Ag(111) (Fm-3m)/K2PtCl6(111) (Fm-3m) contact by r²SCAN+rVV10 with HSE06 band edges (remark: this method failed a lab check: a barrier's change between two metals on one substrate) => barrier height ΦBn 0.490 eV, barrier height ΦBp 2.43 eV